First-principles data

With HSE06, we obtain for FeH6MgRb2 in #164 a computed E_g of 3.70 eV.
Calculations on Pt2Ru3V4 in #12 with r2SCAN + SOC yield a μ_orb of Pt (spins ∥ [0.86 0 1]) of -0.003 Bohr magnetons.